Simulation summary

[r²SCAN] CaRuO₃ (calcium ruthenium trioxide) in Pnma, No. 62: Ca-projected mean phonon frequency = 211 1/cm, Ru-projected mean phonon frequency = 240 1/cm, O-projected mean phonon frequency = 397 1/cm
[r²SCAN+rVV10] Cu₂GeSTe₃Zn in Cm, No. 8: Cu-projected mean phonon frequency = 129 1/cm, Zn-projected mean phonon frequency = 135 1/cm, Ge-projected mean phonon frequency = 179 1/cm, Te-projected mean phonon frequency = 119 1/cm, S-projected mean phonon frequency = 261 1/cm
[r²SCAN+U] Sr3Cr(BO3)3 in R-3: Sr-projected mean phonon frequency = 142 1/cm, Cr-projected mean phonon frequency = 315 1/cm, B-projected mean phonon frequency = 893 1/cm, O-projected mean phonon frequency = 484 1/cm
[r²SCAN] delafossite AgLuO₂: Ag-projected mean phonon frequency = 103 1/cm, Lu-projected mean phonon frequency = 131 1/cm, O-projected mean phonon frequency = 429 1/cm
[r²SCAN] BiGa₂S₄ in P4/nnc, No. 126: Bi-projected mean phonon frequency = 75 1/cm, Ga-projected mean phonon frequency = 180 1/cm, S-projected mean phonon frequency = 248 1/cm
[r²SCAN+U] Ni₃(AsO₄)₂ (nickel(II) arsenate) in P1̄, No. 2: Ni-projected mean phonon frequency = 206 1/cm, As-projected mean phonon frequency = 326 1/cm, O-projected mean phonon frequency = 482 1/cm
[r²SCAN+rVV10] HgP2 in P63/mmc: Hg-projected mean phonon frequency = 36 1/cm, P-projected mean phonon frequency = 285 1/cm
[r²SCAN] N₃OZr₄ in Cmmm, No. 65: Zr-projected mean phonon frequency = 184 1/cm, O-projected mean phonon frequency = 341 1/cm, N-projected mean phonon frequency = 478 1/cm
[r²SCAN] O₁₉Os₄Sr₇ in C2/m, No. 12: average phonon frequency = 312 1/cm, ΘD from the first moment of the phonon DOS = 598 K, largest gap in the vibrational density of states (VDOS) = 91 1/cm, vibrational zero-point energy = 57.9 meV per atom, cv at 298 K = 0.358 kJ/(kg K)
[r²SCAN+rVV10] AuF₆Si in P1̄, No. 2: Au-projected mean phonon frequency = 104 1/cm, Si-projected mean phonon frequency = 547 1/cm, F-projected mean phonon frequency = 361 1/cm
[r²SCAN] Mg₃P₂ (magnesium phosphide) in P4₂/nmc, No. 137: Mg-projected mean phonon frequency = 238 1/cm, P-projected mean phonon frequency = 254 1/cm
[r²SCAN+rVV10] Mn₂S₆Ta in C2/m, No. 12: Mn-projected mean phonon frequency = 211 1/cm, Ta-projected mean phonon frequency = 100 1/cm, S-projected mean phonon frequency = 256 1/cm
[r²SCAN] brownmillerite barium indate: Ba-projected mean phonon frequency = 107 1/cm, In-projected mean phonon frequency = 168 1/cm, O-projected mean phonon frequency = 348 1/cm
[r²SCAN+U] F₆Fe₂Mn in P4₂/mnm, No. 136: Mn-projected mean phonon frequency = 201 1/cm, Fe-projected mean phonon frequency = 214 1/cm, F-projected mean phonon frequency = 272 1/cm
[r²SCAN] Mg3Ta6O11 in P-3m1: Mg-projected mean phonon frequency = 338 1/cm, Ta-projected mean phonon frequency = 188 1/cm, O-projected mean phonon frequency = 454 1/cm
[r²SCAN+U] Co₂F₆Zn in P3̄1m, No. 162: Zn-projected mean phonon frequency = 182 1/cm, Co-projected mean phonon frequency = 220 1/cm, F-projected mean phonon frequency = 297 1/cm